Simulation summary

1. ThO$_{2}$(111) [Fm$\bar{3}$m] with an InN(10$\bar{1}$0) [P6$_{3}$mc] overlayer: r²SCAN+rVV10 with HSE06 band edges hole barrier from InN into ThO$_{2}$ 1.78 eV, electron barrier from ThO$_{2}$ into InN -3.57 eV
2. hexagonal FeNi$_{4}$Sn$_{4}$ (P6$_{3}$/mmc), double counting: fixed, bands: pbesol, kelvin: 600: PBEsol+DMFT at 600 K with a fixed double counting smaller of the magnetic-ion shares of the valence and conduction band edge states in DMFT, taken as 0 when no gap exists or a wide band sets it 0.00 %
3. rhombohedral Cr$_{2}$S$_{3}$: r2SCAN bulk modulus K 74 GPa
4. Cs2ZnTiS4 (#70): r²SCAN+rVV10 electric field gradient (EFG) V$_{zz}$ at cesium nuclei 3.75 ×10²¹ V/m², asymmetry parameter of the electric field gradient at Cs 0.38, magnitude of the Cs quadrupole coupling constant 0.311 MHz, highest-frequency Cs NQR line 0.066 MHz, electric field gradient (EFG) V$_{zz}$ at zinc nuclei -2.65 ×10²¹ V/m², asymmetry parameter of the electric field gradient at Zn 0.03
5. monoclinic CdSbP (C2): r²SCAN+SOC (remark: The undoped crystal's own electrons and holes change the coefficient by 10 μV/K or more up to 10¹⁸ per cm³ at 600 K and up to 10¹⁹ at 900 K, and the second set's often at heavier doping and lower temperature too. Those values hang on the gap, and on giving electrons and holes the same relaxation time. r2SCAN usually makes a gap too narrow. HSE06 gives these bands a gap of 0.69 eV) lowest principal conductivity over scattering time at room temperature without doping 5.5e-05 ×10¹⁸ per Ω m s, lowest principal conductivity over scattering time at 600 K without doping 0.019 ×10¹⁸ per Ω m s, lowest principal conductivity over scattering time at 900 K without doping 0.21 ×10¹⁸ per Ω m s
6. ScGe3 (Cmcm): r2SCAN L* value 84, CIE a* 2, color parameter b* 4, colour coordinate C* (CIELAB) 5
7. trigonal Mg$_{2}$CdZn$_{3}$Te$_{6}$ (P3m1): LDA (remark: doubtful: it includes the strain energy of another functional's geometry) ΔH$_{f}$ -0.35 eV/atom
8. tetragonal Mg$_{2}$TiAl (P4/mmm): r2SCAN cell volume per atom 18.3 Å³/atom
9. monoclinic SbOCl (P2$_{1}$/c): r2SCAN bulk modulus K 16 GPa
10. zinc-blende ZnS (F-43m): PBEsol ΔH$_{f}$ -0.82 eV/atom [measured: formation enthalpy -205.98 kJ/mol (sphalerite, 298.15 K)]
11. rhombohedral Sr$_{2}$DyBiO$_{6}$ (R$\bar{3}$): HSE06 (remark: 4f levels left out) calculated E$_{g}$ (direct) 4.03 eV, calculated SOC-corrected band gap 3.89 eV, calculated direct gap E$_{g}$,dir with spin-orbit coupling included 4.05 eV
12. rhombohedral MgVN$_{2}$ (R$\bar{3}$m), collinear AFM, moments changing sign from one (0001) plane to the next: HISS maximum spin magnetic moment on a single atom 0.895 Bohr magnetons
13. rhombohedral CaNiGaSi (R3m): r2SCAN 3d-projected electron count per Ni site in the occupied bands 8.9, occupied Ni 3d band center relative to the Fermi level -2.19 eV, 4s-projected electron count per Ga site in the occupied bands 1.3, occupied Ga 4s band center relative to the Fermi level -6.22 eV, 4p-projected electron count per Ga site in the occupied bands 2.5, occupied Ga 4p band center relative to the Fermi level -3.03 eV
14. orthorhombic ZrNbAl$_{2}$ (Pnma): r2SCAN C$_{44}$ 103 GPa, C$_{55}$ 76.4 GPa, C$_{66}$ 98.1 GPa
15. Tl(0001)/1L BiOI junction: r²SCAN+rVV10 with HSE06 band edges (remark: this method failed a lab check: a barrier's change between two contacts, against spectra) p-type barrier height 2.619 eV
16. Rb2AgAsS4 (Fddd): r²SCAN+rVV10 ΔH$_{f}$ -0.74 eV/atom
17. W(110) [Im$\bar{3}$m]/Fe(110) [Im$\bar{3}$m]: r²SCAN+rVV10 interfacial work of separation 5.63 J/m², minimum distance across the interface d$_{min}$ 2.53 Å, work function difference (W minus Fe) -0.285 eV
18. hexagonal SrNi$_{2}$Ir$_{3}$ (P6/mmm): r2SCAN (remark: metallic, and in good metals electrons carry most of the heat) B/G 2.26, longitudinal sound velocity v$_{L}$ 4.82 km s⁻¹, transverse acoustic velocity 2.54 km s⁻¹, average sound speed v$_{avg}$ 2.85 km s⁻¹, Debye temp. 335 K, lower limit of lattice thermal conductivity 0.86 W/mK
19. LaAcNi2Sb2 (P-3m1): r2SCAN plasma energy 2.26 eV, RMS Fermi velocity 3.95 ×10⁵ m/s, ρ$_{0λ}$ product 40.0 ×10⁻¹⁶ Ω m², plasma frequency along the direction where it is lowest 1.27 eV, max. plasma freq. 2.62 eV, ρλ product along the best axis 31.1 ×10⁻¹⁶ Ω m²
20. orthorhombic TiTa$_{2}$V$_{2}$B$_{6}$ (Cmmm): r2SCAN absorptive part of the interband relative permittivity at 0.5 eV 53, absorptive part of the interband relative permittivity at 0.75 eV 47, absorptive part of the interband relative permittivity at 1 eV 41, absorptive part of the interband relative permittivity at 1.25 eV 32, absorptive part of the interband relative permittivity at 1.5 eV 27, absorptive part of the interband relative permittivity at 2 eV 19
21. monoclinic BaTe$_{3}$O$_{7}$ (P2$_{1}$/c), at T = 300 K: r2SCAN κ$_{L}$ along a 1.1 W/mK, b-axis lattice thermal conductivity 0.96 W/mK, κ$_{L}$ along c 1.2 W/mK
22. monoclinic Ag$_{2}$CdSiSe$_{2}$S$_{2}$ (C2), selenium-site vacancy: r²SCAN with HSE06 band edges zero-phonon line energy E$_{ZPL}$ for capture of a hole by the defect with charge +1 0.94 eV, Franck–Condon relaxation energy on hole trapping by the +1 charge state 0.49 eV, mean phonon energy ħω for hole capture at q = +1 24 meV, lower limit of the Huang-Rhys parameter for hole capture at q = +1 20.1, classical barrier for nonradiative hole capture in charge state +1 0.11 eV, peak emission energy E$_{em}$ for hole capture at charge +1 (if radiative) 0.46 eV
23. orthorhombic TaNbP (Pnma): r2SCAN average Bader charge of Ta 0.73 e, average Bader charge of Nb 0.91 e, average Bader charge of P -1.63 e
24. Sc6NbO12 (R-3): r2SCAN modulus of hydrostatic compression 156 GPa
25. tetragonal Rh$_{4}$Cu$_{5}$ (I4/mmm): r2SCAN spin polarization at E$_{F}$ 13 %
26. YMgGa6 (P4/mmm): r2SCAN plasma energy 7.33 eV, RMS Fermi velocity 9.89 ×10⁵ m/s, ρ$_{0λ}$ product 9.40 ×10⁻¹⁶ Ω m², plasma frequency along the direction where it is lowest 7.25 eV, max. plasma freq. 7.51 eV, ρλ product along the best axis 8.89 ×10⁻¹⁶ Ω m²
27. monoclinic Ni$_{4}$IrPt$_{3}$ (C2/m): r2SCAN C$_{44}$ 124 GPa, C$_{55}$ 92.6 GPa, C$_{66}$ 139 GPa, C$_{15}$ -45.0 GPa, C$_{25}$ 1.7 GPa, C$_{35}$ 23.4 GPa
28. rutile TiO$_{2}$: HSE06 HSE06 bulk modulus 241 GPa, HSE06 shear modulus G 126 GPa, E (HSE06) 321 GPa [measured: bulk modulus 215 GPa (rutile), shear modulus 112.04 GPa (rutile, single crystal, 298 K, Hill average from single-crystal constants, ultrasonic pulse), Young's modulus 277 GPa (rutile)]
29. SrZnPoO5 (C2/c): r²SCAN shifted to the HSE06 gap long-wavelength index of refraction 2.09, electronic dielectric constant 4.38, index of refraction n for 589 nm light 2.30, double refraction at long wavelengths 0.131, double refraction for 589 nm light 0.189, absorption threshold for vertical transitions at α = 1 μm⁻¹ 2.32 eV
30. hexagonal BaPtSb (P6$_{3}$/mmc): r²SCAN+rVV10 absorptive part of the interband relative permittivity at 3 eV 3.9, absorptive part of the interband relative permittivity at 5 eV 6.1
31. hexagonal Mg$_{3}$Pd$_{2}$AuGa$_{3}$ (P$\bar{6}$2m): r2SCAN magnitude of the Pd quadrupole coupling constant 41.6 MHz, highest-frequency Pd NQR line 12.5 MHz, electric field gradient (EFG) V$_{zz}$ at gallium nuclei 6.79 ×10²¹ V/m², asymmetry parameter of the electric field gradient at Ga 0.11, magnitude of the Ga quadrupole coupling constant 28.1 MHz, highest-frequency Ga NQR line 14.1 MHz
32. Cs2NaZnF6 (Fm-3m), at 16 GPa: PBEsol cell volume per atom 13.1 Å³/atom